Computed values

Within r2SCAN+U, scaled to measurement, spinel O4Sc2Zn is found to have a r2SCAN+U-derived photon energy of Mn(II) emission of 2.60 eV.